DFT results

Y2CF2 [P-3m1]; optB88-vdW; unit cell volume: 73.81 Å³; number of formula units Z: 1; volume per atom: 14.76 Å³
Rh2Ir [P6_3/mmc]; r2SCAN; unit cell volume (6 atoms): 83.40 Å³; volume per atom: 13.90 Å³
Cs2LiMnCl6 [I4/mmm]; r2SCAN+U; unit cell volume: 537.2 Å³; number of atoms in the cell: 20
CsK2As7P4 [P1]; r2SCAN; unit cell volume (14 atoms): 446.5 Å³
YCuPb [P63/mmc]; PBEsol; unit cell volume (6 atoms): 130.8 Å³; volume per atom: 21.81 Å³
Au3CdSn [P3m1]; LDA; unit cell volume (Z = 1): 99.43 Å³
V5Mo2 [C2/m]; PET-OMat-S (machine-learned potential); unit cell volume: 197.2 Å³; number of formula units Z: 2
InGa3Al2P6 [C2]; MACE-MPA-0 (machine-learned potential); unit cell volume (24 atoms): 522.8 Å³
WNb2O6 [C222]; MACE-MPA-0 (machine-learned potential); unit cell volume (Z = 2): 369.0 Å³
Pb3MgSe4 [P4/mmm]; PET-OMat-S (machine-learned potential); unit cell volume: 225.1 Å³; number of formula units Z: 1; volume per atom: 28.14 Å³
Cd5SSe4 [I-4m2]; r2SCAN+D3(BJ)-ATM; unit cell volume: 555.7 Å³; number of formula units Z: 2; volume per atom: 27.79 Å³
Cu12Sb4S13 [I-43m]; r2SCANh; unit cell volume: 1100 Å³; number of formula units Z: 2
ordered Mg0.4Cd0.6O [I4/mmm]; MACE-MPA-0 (machine-learned potential); unit cell volume (20 atoms): 245.5 Å³
wurtzite CuCl [P63mc]; LDA; unit cell volume: 72.03 Å³; number of formula units Z: 2; volume per atom: 18.01 Å³
RbBaTeF [P4/nmm]; PBEsol; unit cell volume (Z = 2): 250.2 Å³; volume per atom: 31.28 Å³
ordered In0.5Ga0.5P0.5As0.5 [Pmn2_1]; PBEsol; unit cell volume: 191.8 Å³; number of atoms in the cell: 8
Pb3Cd2Se2Te3 [Immm]; MACE-MPA-0 (machine-learned potential); unit cell volume (20 atoms): 615.0 Å³; volume per atom: 30.75 Å³
ZrZn2Ge [I4/mmm]; LDA; unit cell volume: 128.5 Å³; number of formula units Z: 2
CaLa2Pt2 [P4/mbm]; PBEsol; unit cell volume (Z = 2): 254.8 Å³; volume per atom: 25.48 Å³
cubic titanium carbide; MS2; unit cell volume (Z = 4): 81.00 Å³
Ba2PtCu [R3m]; PBEsol; unit cell volume (hexagonal axes): 418.7 Å³; number of atoms in the cell: 12
TiFeAl2 [F-43m]; r2SCAN; unit cell volume (16 atoms): 212.7 Å³
NbMoB [P2_1/m]; r2SCAN; unit cell volume (6 atoms): 77.26 Å³
In8As3Sb5 [Cm]; r2SCAN; unit cell volume: 1045 Å³; number of formula units Z: 2; volume per atom: 32.66 Å³
GaScO3 [I4/mcm]; PBE; unit cell volume: 245.3 Å³; number of formula units Z: 4
Ca6PSbCl6 [P4/mmm]; PET-OMAD-S (machine-learned potential); unit cell volume: 380.9 Å³; number of formula units Z: 1
C2HgN2Se2 [C2/m]; rev-vdW-DF2; unit cell volume: 304.7 Å³; number of formula units Z: 2; volume per atom: 21.77 Å³
TiV2C [P4/nmm]; PBEsol; unit cell volume (8 atoms): 94.24 Å³
MoTaNb2W4 [C2/m]; r2SCAN+SOC; unit cell volume (Z = 2): 264.2 Å³
Al2Ga2P3As [Pm]; PBEsol; unit cell volume: 167.1 Å³; number of formula units Z: 1
TaW3Mo2 [Cm]; PBEsol; unit cell volume (Z = 2): 190.3 Å³; volume per atom: 15.86 Å³
PtSi2 [Fm-3m]; AM05; unit cell volume (Z = 4): 189.5 Å³; volume per atom: 15.80 Å³